Simulation summary

formula & symmetry & system & method & surface ionization energy [eV] \\
\hline
ordered Mg$_{0.75}$Zn$_{0.25}$O & P4/mmm & (111) slab, top layer MgO, then MgO and MgO, from the bulk band edges & HSE06 & 5.5 \\
MgHgS2 & Cm & (010) surface, 4.1 Å film & HSE06 & 6.7 \\